DFT results

| Crystal | Symmetry | Case | measured | Theory | Result |
|---|---|---|---|---|---|
| KH2PO4 | Fdd2 | - | KH2PO4 (tetragonal, I-42d): density = 2.338 g/cm³ (specific gravity) | DFT-r2SCAN | density 2.33 g/cm3; decomposition energy (negative if stable) -23 meV per atom; cohesive energy of the solid 4.50 eV/atom |
| yttrium gallium nitride YGaN2 | P-4m2 | (001)-plane biaxial strain: -1% | - | DFT-PBEsol | calculated lowest direct bandgap 1.784 eV |
| intermetallic CaY2Pd2 | C2/m | - | - | DFT-r2SCAN | ΔE_f -0.69 eV/atom |
| strontium lead tungsten oxide SrPb2WO6 | R3 | - | - | r2SCAN+rVV10 | magnetic moment per atom 0.00 μB per atom |